DFT results

Tl3HoAs2O6 (P-3m1) by r2SCAN → field gradient Vzz (As) -24.4 ×10²¹ V/m², field gradient's asymmetry (As) 0.00, quadrupole coupling size (As) 184 MHz, highest NQR line (As) 91.9 MHz, field gradient Vzz (O) 8.64 ×10²¹ V/m², field gradient's asymmetry (O) 0.05
CsTlSnCl4 (I4mm) by r2SCAN+rVV10 → field gradient Vzz (Sn) -3.91 ×10²¹ V/m², field gradient's asymmetry (Sn) 0.00
monoclinic Y6CP2Te3 (C2/m, #12) by r2SCAN → field gradient Vzz (C) 0.16 ×10²¹ V/m², field gradient's asymmetry (C) 0.38, field gradient Vzz (P) 0.16 ×10²¹ V/m², field gradient's asymmetry (P) 0.77
triclinic C22H26CuF6N6O2Si (P-1, #2) by r2SCAN+rVV10 → field gradient Vzz (O) -17.3 ×10²¹ V/m², field gradient's asymmetry (O) 0.84, quadrupole coupling size (O) 10.7 MHz, highest NQR line (O) 2.90 MHz
monoclinic CuIBr (P21/c, #14) by r2SCAN+U+rVV10 → field gradient Vzz (Cu) 2.53 ×10²¹ V/m², field gradient's asymmetry (Cu) 0.88, quadrupole coupling size (Cu) 13.4 MHz, highest NQR line (Cu) 7.54 MHz, field gradient Vzz (I) 92.4 ×10²¹ V/m², field gradient's asymmetry (I) 0.45
hexagonal Ca3PtIn5 (P-62m, #189) by r2SCAN → field gradient Vzz (Ca) 1.17 ×10²¹ V/m², field gradient's asymmetry (Ca) 0.24, quadrupole coupling size (Ca) 1.16 MHz, highest NQR line (Ca) 0.247 MHz
orthorhombic CuMgAuO4 (Imma, #74) by r2SCAN+U → field gradient Vzz (Cu) -15.3 ×10²¹ V/m², field gradient's asymmetry (Cu) 0.19, quadrupole coupling size (Cu) 81.2 MHz, highest NQR line (Cu) 40.8 MHz, field gradient Vzz (Mg) -0.36 ×10²¹ V/m², field gradient's asymmetry (Mg) 0.70
LaY3Pd12 (P4/mmm) by r2SCAN → field gradient Vzz (La) -1.41 ×10²¹ V/m², field gradient's asymmetry (La) 0.00, quadrupole coupling size (La) 7.04 MHz, highest NQR line (La) 1.51 MHz
orthorhombic K2ZnI2Br2 (Ama2, #40) by r2SCAN+rVV10 → field gradient Vzz (Zn) 0.197 ×10²¹ V/m², field gradient's asymmetry (Zn) 0.53, quadrupole coupling size (Zn) 0.581 MHz, highest NQR line (Zn) 0.166 MHz, field gradient Vzz (I) 30.9 ×10²¹ V/m², field gradient's asymmetry (I) 0.15
C11H11ClN2O6S (P-1) by r2SCAN+rVV10 → field gradient Vzz (S) 7.41 ×10²¹ V/m², field gradient's asymmetry (S) 0.20, quadrupole coupling size (S) 12.4 MHz, highest NQR line (S) 6.26 MHz, field gradient Vzz (Cl) 0.94 ×10²¹ V/m², field gradient's asymmetry (Cl) 0.08
triclinic AgRuO4 (P-1, #2) by r2SCAN → field gradient Vzz (Ag) 3.77 ×10²¹ V/m², field gradient's asymmetry (Ag) 0.95, field gradient Vzz (Ru) 8.41 ×10²¹ V/m², field gradient's asymmetry (Ru) 0.64, quadrupole coupling size (Ru) 93.5 MHz, highest NQR line (Ru) 26.2 MHz
AgSbSiO5 (Pnna) by r2SCAN → field gradient Vzz (Ag) 10.1 ×10²¹ V/m², field gradient's asymmetry (Ag) 0.62
rhombohedral Ba12P6N (R-3, #148) by r2SCAN+rVV10 → field gradient Vzz (P) -1.25 ×10²¹ V/m², field gradient's asymmetry (P) 0.67, field gradient Vzz (N) 1.27 ×10²¹ V/m², field gradient's asymmetry (N) 0.00, quadrupole coupling size (N) 0.627 MHz, highest NQR line (N) 0.470 MHz
RbCuCl4 (P21/c) by r2SCAN+rVV10 → field gradient Vzz (Rb) -2.28 ×10²¹ V/m², field gradient's asymmetry (Rb) 0.98, quadrupole coupling size (Rb) 7.36 MHz, highest NQR line (Rb) 4.23 MHz, field gradient Vzz (Cu) -12.5 ×10²¹ V/m², field gradient's asymmetry (Cu) 0.07
rhombohedral C36H30Cl6Te3 (R-3, #148) by r2SCAN+rVV10 → field gradient Vzz (Cl) 17.1 ×10²¹ V/m², field gradient's asymmetry (Cl) 0.07, quadrupole coupling size (Cl) 33.7 MHz, highest NQR line (Cl) 16.9 MHz
monoclinic Ba6PtAs2N (P21/c, #14) by r2SCAN+rVV10 → field gradient Vzz (As) -3.35 ×10²¹ V/m², field gradient's asymmetry (As) 0.48, quadrupole coupling size (As) 25.2 MHz, highest NQR line (As) 13.1 MHz, field gradient Vzz (N) 1.01 ×10²¹ V/m², field gradient's asymmetry (N) 0.88
trigonal AgCdScCl6 (P-31c, #163) by r2SCAN+rVV10 → field gradient Vzz (Ag) -0.27 ×10²¹ V/m², field gradient's asymmetry (Ag) 0.00, field gradient Vzz (Cd) 1.28 ×10²¹ V/m², field gradient's asymmetry (Cd) 0.00, field gradient Vzz (Sc) 0.014 ×10²¹ V/m², field gradient's asymmetry (Sc) 0.00
rhombohedral silver gallate (R3m, #160) by r2SCAN → field gradient Vzz (Ag) -11.1 ×10²¹ V/m², field gradient's asymmetry (Ag) 0.00, field gradient Vzz (Ga) 2.63 ×10²¹ V/m², field gradient's asymmetry (Ga) 0.00, quadrupole coupling size (Ga) 10.9 MHz, highest NQR line (Ga) 5.44 MHz
triclinic C11H6Cl2FN (P-1, #2) by r2SCAN+rVV10 → field gradient Vzz (N) -8.76 ×10²¹ V/m², field gradient's asymmetry (N) 0.15, quadrupole coupling size (N) 4.33 MHz, highest NQR line (N) 3.41 MHz, field gradient Vzz (F) 26.5 ×10²¹ V/m², field gradient's asymmetry (F) 0.24
monoclinic Sr2Ag3Sn (Cm, #8) by r2SCAN → field gradient Vzz (Sn) 6.81 ×10²¹ V/m², field gradient's asymmetry (Sn) 0.13
rhombohedral K2ZrW3O12 (R-3m, #166) by r2SCAN → field gradient Vzz (K) 0.31 ×10²¹ V/m², field gradient's asymmetry (K) 0.00, quadrupole coupling size (K) 0.451 MHz, highest NQR line (K) 0.226 MHz, field gradient Vzz (Zr) -1.03 ×10²¹ V/m², field gradient's asymmetry (Zr) 0.00
monoclinic CaEu2MoO6 (P21/c, #14) by r2SCAN → field gradient Vzz (Ca) -0.84 ×10²¹ V/m², field gradient's asymmetry (Ca) 0.84, quadrupole coupling size (Ca) 0.827 MHz, highest NQR line (Ca) 0.164 MHz, field gradient Vzz (Mo) -3.63 ×10²¹ V/m², field gradient's asymmetry (Mo) 0.46
monoclinic ScNiZn4 (C2/m, #12) by r2SCAN → field gradient Vzz (Sc) 3.40 ×10²¹ V/m², field gradient's asymmetry (Sc) 0.35, quadrupole coupling size (Sc) 18.1 MHz, highest NQR line (Sc) 3.83 MHz, field gradient Vzz (Ni) 1.85 ×10²¹ V/m², field gradient's asymmetry (Ni) 0.72
hexagonal Hf2GeP (P63/mmc, #194) by r2SCAN → field gradient Vzz (Hf) -11.7 ×10²¹ V/m², field gradient's asymmetry (Hf) 0.00, quadrupole coupling size (Hf) 955 MHz, highest NQR line (Hf) 205 MHz, field gradient Vzz (Ge) -2.16 ×10²¹ V/m², field gradient's asymmetry (Ge) 0.00
orthorhombic CaNi2Zn5 (Immm, #71) by r2SCAN → field gradient Vzz (Ca) 3.14 ×10²¹ V/m², field gradient's asymmetry (Ca) 0.27, quadrupole coupling size (Ca) 3.09 MHz, highest NQR line (Ca) 0.658 MHz
CsAuBr2 (R-3m) by r2SCAN+rVV10 → field gradient Vzz (Cs) 7.64 ×10²¹ V/m², field gradient's asymmetry (Cs) 0.00, quadrupole coupling size (Cs) 0.633 MHz, highest NQR line (Cs) 0.136 MHz, field gradient Vzz (Br) 36.2 ×10²¹ V/m², field gradient's asymmetry (Br) 0.00
monoclinic BaSr5Po6 (C2/m, #12) by r2SCAN+rVV10 → field gradient Vzz (Ba) 0.191 ×10²¹ V/m², field gradient's asymmetry (Ba) 0.63, quadrupole coupling size (Ba) 1.09 MHz, highest NQR line (Ba) 0.581 MHz
monoclinic FeGa2VO6 (C2/c, #15) by r2SCAN+U → field gradient Vzz (Fe) 17.5 ×10²¹ V/m², field gradient's asymmetry (Fe) 0.10, field gradient Vzz (Ga) -2.74 ×10²¹ V/m², field gradient's asymmetry (Ga) 0.81, quadrupole coupling size (Ga) 11.3 MHz, highest NQR line (Ga) 6.26 MHz
RuAgP (P4/nmm) by r2SCAN → field gradient Vzz (P) -2.07 ×10²¹ V/m², field gradient's asymmetry (P) 0.00
rhombohedral Sc3HfAu4 (R-3m, #166) by r2SCAN → field gradient Vzz (Hf) -0.08 ×10²¹ V/m², field gradient's asymmetry (Hf) 0.00, quadrupole coupling size (Hf) 6.57 MHz, highest NQR line (Hf) 1.41 MHz
monoclinic SnSbF5 (Cc, #9) by r2SCAN → field gradient Vzz (Sn) -17.8 ×10²¹ V/m², field gradient's asymmetry (Sn) 0.27, field gradient Vzz (Sb) -38.5 ×10²¹ V/m², field gradient's asymmetry (Sb) 0.26, quadrupole coupling size (Sb) 506 MHz, highest NQR line (Sb) 150 MHz
monoclinic Cd2SbP2I (C2/c, #15) by r2SCAN+rVV10 → field gradient Vzz (Cd) 13.4 ×10²¹ V/m², field gradient's asymmetry (Cd) 0.84, field gradient Vzz (Sb) -31.7 ×10²¹ V/m², field gradient's asymmetry (Sb) 0.67, quadrupole coupling size (Sb) 416 MHz, highest NQR line (Sb) 116 MHz